Simulation summary

Formula; Functional; Modulus of elasticity in shear [GPa]; Young's modulus of elasticity [GPa]; Transverse contraction ratio; Volumetric mass density [g cm⁻³]; B [GPa]; Elastic anisotropy (universal index); measured
orthorhombic lanthanum rhodate; r2SCAN meta-GGA; 63.5; 171; 0.35; 7.68; 190; 1.4; density 7.866 g/cm³ (perovskite, from unit-cell volume)